Computed values

amorphous HfAlLaON (27.8 at.% Hf, 6.8 at.% Al, 3 at.% La, 46.8 at.% O and 15.6 at.% N) | r2SCAN+rVV10 (remark: a learned potential made the glass) | harmonic specific heat at 500 K 0.338 J/g·K | harmonic specific heat at 600 K 0.350 J/g·K
amorphous Si52Al30Y18 oxide | r2SCAN+rVV10 (remark: a learned potential made the glass) | harmonic specific heat at 500 K 0.838 J/g·K | harmonic specific heat at 600 K 0.886 J/g·K
amorphous Si64N31H5 at 2.608 g/cm³ | r2SCAN+rVV10 (remark: a learned potential made the glass) | harmonic specific heat at 100 K 0.229 J/g·K | harmonic specific heat at 150 K 0.393 J/g·K | harmonic specific heat at 200 K 0.530 J/g·K | harmonic specific heat at 250 K 0.640 J/g·K | harmonic specific heat at 300 K 0.726 J/g·K | harmonic specific heat at 400 K 0.846 J/g·K
amorphous boron silicon aluminum oxide (Si/(B+Si+Al) = 0.37, Al/(B+Si+Al) = 0.26) | r2SCAN+rVV10 (remark: a learned potential made the glass) | harmonic specific heat at 100 K 0.291 J/g·K | harmonic specific heat at 150 K 0.447 J/g·K | harmonic specific heat at 200 K 0.582 J/g·K | harmonic specific heat at 250 K 0.698 J/g·K | harmonic specific heat at 300 K 0.796 J/g·K | harmonic specific heat at 400 K 0.949 J/g·K
amorphous SiZrON (31.6 at.% Si, 3.9 at.% Zr, 51.6 at.% O and 12.9 at.% N) | r2SCAN+rVV10 (remark: a learned potential made the glass) | harmonic specific heat at 100 K 0.224 J/g·K | harmonic specific heat at 150 K 0.362 J/g·K | harmonic specific heat at 200 K 0.480 J/g·K | harmonic specific heat at 250 K 0.580 J/g·K | harmonic specific heat at 300 K 0.664 J/g·K | harmonic specific heat at 400 K 0.791 J/g·K
amorphous SiSrZrON (20 at.% Si, 11.8 at.% Sr, 7.4 at.% Zr, 49.3 at.% O and 11.6 at.% N) | r2SCAN+rVV10 (remark: a learned potential made the glass) | harmonic specific heat at 500 K 0.650 J/g·K | harmonic specific heat at 600 K 0.682 J/g·K
amorphous indium tin aluminum oxide (Sn/(In+Sn+Al) = 0.32, Al/(In+Sn+Al) = 0.25) | r2SCAN+rVV10 (remark: a learned potential made the glass) | harmonic specific heat at 500 K 0.487 J/g·K | harmonic specific heat at 600 K 0.504 J/g·K
amorphous silicon aluminum boron oxide (Al/(Si+Al+B) = 0.32, B/(Si+Al+B) = 0.1) | r2SCAN+rVV10 (remark: a learned potential made the glass) | harmonic specific heat at 100 K 0.266 J/g·K | harmonic specific heat at 150 K 0.423 J/g·K | harmonic specific heat at 200 K 0.557 J/g·K | harmonic specific heat at 250 K 0.670 J/g·K | harmonic specific heat at 300 K 0.763 J/g·K | harmonic specific heat at 400 K 0.905 J/g·K
HfFe glass (atomic ratio Hf:Fe = 75:25) | DFT-r2SCAN (remark: a learned potential made the glass) | harmonic specific heat at 500 K 0.167 J/g·K | harmonic specific heat at 600 K 0.167 J/g·K
amorphous AlHfSiON (29.7 at.% Al, 6.6 at.% Hf, 2.7 at.% Si, 56 at.% O and 4.9 at.% N) | r2SCAN+rVV10 (remark: a learned potential made the glass) | harmonic specific heat at 500 K 0.692 J/g·K | harmonic specific heat at 600 K 0.727 J/g·K
amorphous B53Si47 oxynitride with 32% N | r2SCAN+rVV10 (remark: a learned potential made the glass; the cells have voids) | harmonic specific heat at 100 K 0.259 J/g·K | harmonic specific heat at 150 K 0.414 J/g·K | harmonic specific heat at 200 K 0.555 J/g·K | harmonic specific heat at 250 K 0.680 J/g·K | harmonic specific heat at 300 K 0.789 J/g·K | harmonic specific heat at 400 K 0.963 J/g·K
amorphous Sb–Se (42 at.% Sb and 58 at.% Se) | r2SCAN+rVV10 (remark: a learned potential made the glass) | harmonic specific heat at 100 K 0.199 J/g·K | harmonic specific heat at 150 K 0.227 J/g·K | harmonic specific heat at 200 K 0.239 J/g·K | harmonic specific heat at 250 K 0.245 J/g·K | harmonic specific heat at 300 K 0.249 J/g·K | harmonic specific heat at 400 K 0.253 J/g·K
amorphous WIrB (atomic ratio W:Ir:B = 50:10:40) | DFT-r2SCAN (remark: a learned potential made the glass) | harmonic specific heat at 500 K 0.197 J/g·K | harmonic specific heat at 600 K 0.202 J/g·K
Fe–B–C glass (85 at.% Fe, 10 at.% B and 5 at.% C) | DFT-r2SCAN (remark: a learned potential made the glass; some cells are partly ordered) | harmonic specific heat at 500 K 0.482 J/g·K | harmonic specific heat at 600 K 0.490 J/g·K
amorphous Hf51Ti49 oxide | r2SCAN+rVV10 (remark: a learned potential made the glass) | harmonic specific heat at 100 K 0.146 J/g·K | harmonic specific heat at 150 K 0.227 J/g·K | harmonic specific heat at 200 K 0.292 J/g·K | harmonic specific heat at 250 K 0.342 J/g·K | harmonic specific heat at 300 K 0.378 J/g·K | harmonic specific heat at 400 K 0.425 J/g·K
amorphous yttrium hafnium zirconium oxide (Hf/(Y+Hf+Zr) = 0.33, Zr/(Y+Hf+Zr) = 0.3) | r2SCAN+rVV10 (remark: a learned potential made the glass) | harmonic specific heat at 100 K 0.152 J/g·K | harmonic specific heat at 150 K 0.232 J/g·K | harmonic specific heat at 200 K 0.293 J/g·K | harmonic specific heat at 250 K 0.337 J/g·K | harmonic specific heat at 300 K 0.368 J/g·K | harmonic specific heat at 400 K 0.407 J/g·K